- CsRbGeTe2Se (space group C2/m): r2SCAN+rVV10 unit cell volume (Z = 4) 967.4 Å³
- LiTaF6 (space group Fm-3m): r2SCAN+D3(BJ)-ATM cell volume (Z = 4) 474.0 Å³